First-principles data

Within r²SCAN, YPdGa₂Al (I4̄m2) is found to have an ε1 at 633 nm of -0.46 and an ε2 at 633 nm of 14.
Within r²SCAN, Li₂AuSn (F4̄3m) is found to have an ε1 at 633 nm of -5.2 and an ε2 at 633 nm of 1.9.
Within r²SCAN, Ba₃In₉Bi₂ (Immm) is found to have an ε1 at 633 nm of -5.5 and an ε2 at 633 nm of 22.
Within r²SCAN, MgNiRhSb (F4̄3m) is found to have an ε1 at 633 nm of 5.3 and an ε2 at 633 nm of 11.
Within r²SCAN, LaRu₂RhB₂ (Cmmm) is found to have an ε1 at 633 nm of 1.7 and an ε2 at 633 nm of 17.
Within r²SCAN+rVV10, SnGeSe₃ (P3̄1m) is found to have an ε1 at 633 nm of 12 and an ε2 at 633 nm of 6.6.
Within r²SCAN, YRhSi2 (Cmcm) is found to have an ε1 at 633 nm of -0.93 and an ε2 at 633 nm of 13.
Ti₂PdAs₂ (P6₃/mmc) was studied in r²SCAN, where its ε1 at 633 nm equals 3.4 and its ε2 at 633 nm equals 18.
Within r²SCAN, CaYCu₂Si₄ (Amm2) is found to have an ε1 at 633 nm of 4.3 and an ε2 at 633 nm of 22.
Sc₂ZrAl (I4/mmm) was studied in r²SCAN, where its ε1 at 633 nm equals -0.08 and its ε2 at 633 nm equals 21.
Ti₅MoZn₂ (I4/mmm) was studied in r²SCAN, where its ε1 at 633 nm equals 3.7 and its ε2 at 633 nm equals 21.
Within r²SCAN, NiRu₃P₈ (P2/m) is found to have an ε1 at 633 nm of 19 and an ε2 at 633 nm of 10.
CaCu₉Cd₂ (P4/mbm) was studied in r²SCAN, where its ε1 at 633 nm equals -14 and its ε2 at 633 nm equals 8.4.
Within r²SCAN, YTiZn₄ (F4̄3m) is found to have an ε1 at 633 nm of -1.7 and an ε2 at 633 nm of 12.
Within r²SCAN, Co₂NiPdN (P4/mmm) is found to have an ε1 at 633 nm of 0.89 and an ε2 at 633 nm of 20.
Within r²SCAN, MgPd₁₂Bi₃ (P4/mmm) is found to have an ε1 at 633 nm of -3.1 and an ε2 at 633 nm of 38.